Simulation summary

Calculations on rhombohedral intermetallic La₂IrAu (R-3m) with r²SCAN yield an imaginary part of the interband dielectric function at 3 eV of 13 and an imaginary part of the interband dielectric function at 5 eV of 6.9.
With r²SCAN+rVV10, we obtain for rhombohedral intermetallic BaSrNiGa (R3m) an imaginary part of the interband dielectric function at 0.5 eV of 59, an imaginary part of the interband dielectric function at 0.75 eV of 28, an imaginary part of the interband dielectric function at 1 eV of 36, an imaginary part of the interband dielectric function at 1.25 eV of 21, an imaginary part of the interband dielectric function at 1.5 eV of 14 and an imaginary part of the interband dielectric function at 2 eV of 9.0.
Calculations on tetragonal Ti₂IrPtCu₂In₂ (P-4m2) with r²SCAN yield an imaginary part of the interband dielectric function at 3 eV of 15 and an imaginary part of the interband dielectric function at 5 eV of 12.
With r²SCAN, we obtain for tetragonal strontium iridium silicide SrIr₄Si₃ (P4/mmm) an imaginary part of the interband dielectric function at 3 eV of 11 and an imaginary part of the interband dielectric function at 5 eV of 7.8.
Calculations on orthorhombic intermetallic La₂Ag₂Sn₃ (Cmcm) with r²SCAN yield an imaginary part of the interband dielectric function at 3 eV of 15 and an imaginary part of the interband dielectric function at 5 eV of 6.8.
With r²SCAN, we obtain for Zr3N2S (P63/mmc) an imaginary part of the interband dielectric function at 3 eV of 4.7 and an imaginary part of the interband dielectric function at 5 eV of 4.3.
Calculations on Sc3Mg2Al (P4/mmm) with r²SCAN yield an imaginary part of the interband dielectric function at 0.5 eV of 50, an imaginary part of the interband dielectric function at 0.75 eV of 26, an imaginary part of the interband dielectric function at 1 eV of 30, an imaginary part of the interband dielectric function at 1.25 eV of 35, an imaginary part of the interband dielectric function at 1.5 eV of 26 and an imaginary part of the interband dielectric function at 2 eV of 19.
With r²SCAN, we obtain for monoclinic intermetallic Rh₃Ir₄Pt₂ (C2/m) an imaginary part of the interband dielectric function at 3 eV of 16 and an imaginary part of the interband dielectric function at 5 eV of 4.4.
Calculations on cubic intermetallic LaRuSn₃ (Pm-3n) with r²SCAN yield an imaginary part of the interband dielectric function at 0.5 eV of 29, an imaginary part of the interband dielectric function at 0.75 eV of 30, an imaginary part of the interband dielectric function at 1 eV of 26, an imaginary part of the interband dielectric function at 1.25 eV of 27, an imaginary part of the interband dielectric function at 1.5 eV of 28 and an imaginary part of the interband dielectric function at 2 eV of 26.
With r²SCAN, we obtain for tetragonal intermetallic CaY₃Pd₄ (P4/mmm) an imaginary part of the interband dielectric function at 3 eV of 5.6 and an imaginary part of the interband dielectric function at 5 eV of 8.9.
With r²SCAN, we obtain for monoclinic intermetallic Mg₃Ag₈ (C2/m) an imaginary part of the interband dielectric function at 0.5 eV of 68, an imaginary part of the interband dielectric function at 0.75 eV of 25, an imaginary part of the interband dielectric function at 1 eV of 10, an imaginary part of the interband dielectric function at 1.25 eV of 5.9, an imaginary part of the interband dielectric function at 1.5 eV of 3.7 and an imaginary part of the interband dielectric function at 2 eV of 1.9.
With r²SCAN, we obtain for CsCl-type GdAg (Pm-3m) an imaginary part of the interband dielectric function at 0.5 eV of 27, an imaginary part of the interband dielectric function at 0.75 eV of 41, an imaginary part of the interband dielectric function at 1 eV of 38, an imaginary part of the interband dielectric function at 1.25 eV of 22, an imaginary part of the interband dielectric function at 1.5 eV of 14 and an imaginary part of the interband dielectric function at 2 eV of 7.6.